Q: What does r2SCAN+rVV10 give for Bi₂YLiCs₂ in P-4m2?
A: The net magnetic moment μ is 0.00 Bohr magnetons per atom.

Q: What does r²SCAN give for Lu4YB2N2 in P-3m1 (remark: the magnetic order is undecided)?
A: The net magnetic moment μ is 0.15 Bohr magnetons per atom.

Task: estimate the r²SCAN result for FeMn₃Y₂ in R-3m.
Answer: net magnetic moment μ 0.00 Bohr magnetons per atom

Q: What does r²SCAN give for Be₄KGeAs₂ in P4mm?
A: The net magnetic moment μ is 0.00 Bohr magnetons per atom.

Task: estimate the r2SCAN+rVV10 result for BiBa₂Li₃Te₃ in Pmm2.
Answer: net magnetic moment μ 0.00 Bohr magnetons per atom

Task: estimate the r2SCAN+rVV10 result for CrMg₄AsSe₃ in P4/nmm.
Answer: net magnetic moment μ 0.00 Bohr magnetons per atom

Task: estimate the GGA-PBE result for AlFe₃O₆ in R3.
Answer: net magnetic moment μ 0.50 Bohr magnetons per atom

Q: What does r2SCAN+U give for Li₂CoSiO₄ (lithium cobalt orthosilicate) in I-4?
A: The net magnetic moment μ is 0.00 Bohr magnetons per atom.

Task: estimate the r²SCAN result for ZrLiRbF₆ in Immm.
Answer: net magnetic moment μ 0.00 Bohr magnetons per atom

Q: What does r2SCAN+U give for Li2Mn2O5 in C2/m (remark: the magnetic order is undecided)?
A: The net magnetic moment μ is 0.33 Bohr magnetons per atom.

Task: estimate the r²SCAN result for IrSiAs in Pmn2₁.
Answer: net magnetic moment μ 0.00 Bohr magnetons per atom

Q: What does r2SCAN+rVV10 give for Zr₂Sc₃K₃O₁₀ in Ama2?
A: The net magnetic moment μ is 0.00 Bohr magnetons per atom.